DFT results

* amorphous Zn77Sn23 oxide: r2SCAN+rVV10 (remark: a learned potential made the glass) Cahill-Pohl minimum thermal conductivity at room temperature 0.96 W/m·K, high-temperature minimum thermal conductivity (Cahill model) 1.1 W/m·K, longitudinal acoustic (LA) sound velocity v<sub>LA</sub> 5.17 km/s, transverse acoustic velocity 2.58 km/s
* SrCaZnSb<sub>2</sub> (space group Cmc2<sub>1</sub>), holes: r2SCAN with spin–orbit coupling (remark: The undoped crystal's own electrons and holes change the coefficient by 10 μV/K or more up to 10¹⁹ per cm³ at 600 K and up to 10¹⁹ at 900 K, and the second set's often at heavier doping and lower temperature too. Those values, of which some even have their sign reversed, hang on the gap, and on giving electrons and holes the same relaxation time. r2SCAN usually makes a gap too narrow. HSE06 gives these bands a gap of 0.42 eV) largest ratio of power factor to scattering time at room temperature with a thermopower of at least 100 μV/K in magnitude 2.7 ×10¹⁰ W/(m K² s)
* SrZnIn3 (space group I4mm): r2SCAN meta-GGA mean Bader atomic volume of strontium 21.3 Å3, mean Bader atomic volume of zinc 21.7 Å3, mean Bader atomic volume of indium 28.8 Å3
* MgCoP<sub>4</sub>O<sub>12</sub> (space group C2/c): r2SCAN+U net magnetic moment μ 0.00 μ_B/atom
* Li<sub>4</sub>Fe<sub>3</sub>TeO<sub>12</sub> (space group P2): r2SCAN+U energy separation to the next valence band of the same spin 0.19 eV
* MgHgZn<sub>2</sub>S<sub>4</sub> (space group I-42m), Vac<sub>Zn</sub>: r2SCAN with HSE06 band edges (remark: further charges may be stable) ZPL energy for electron capture by the -1 charge state 1.48 eV, relaxation energy E<sub>rel</sub> (electron capture, initial charge -1) 0.54 eV, average vibrational quantum for electron capture by a centre of charge -1 24 meV, lower bound to the Huang-Rhys S factor for electron capture at a centre in charge state -1 22.7, classical nonradiative multiphonon (NMP) barrier for electron capture in charge state -1 0.41 eV, peak photon energy emitted if electron capture by the -1 charge state is radiative 0.94 eV
* V6CrFe2 (space group P-3m1): r2SCAN meta-GGA V-3d N(E<sub>F</sub>) per eV per V atom 0.76, Cr-3d N(E<sub>F</sub>) per eV per Cr atom 0.48, Fe-3d N(E<sub>F</sub>) per eV per Fe atom 0.47
* NbFe<sub>3</sub> (space group Fm-3m): r2SCAN meta-GGA V/N 13.1 A^3/atom
* trirutile CuTa<sub>2</sub>O<sub>6</sub>: r2SCAN+rVV10 theoretical VBM–CBM gap 0.29 eV; vs experiment: CuTa2O6 (phase not stated): band gap 2.4 eV
* cubic LaZn(111)/tetragonal ThSiO<sub>4</sub>(110) Schottky contact: r2SCAN+rVV10 with HSE06 band edges (remark: this method failed a lab check: a barrier's change between two metals on one substrate) φ<sub>Bn</sub> 1.71 eV, φ<sub>Bp</sub> 5.09 eV
* Sn<sub>3</sub>Si<sub>2</sub> (space group R3m), uniaxial [11-20] strain of +0.8%: r2SCAN meta-GGA energy relative to the unstrained structure 0.317 meV/atom, uniaxial tensile stress (negative in compression) 0.596 GPa
* Zn<sub>5</sub>SeS<sub>4</sub> (space group I-4m2), Se<sub>i</sub>, Δμ at the growth limit of lowest defect ΔH<sub>f</sub>: r2SCAN with HSE06 band edges energy of defect formation with the Fermi level at the gap centre 2.82 eV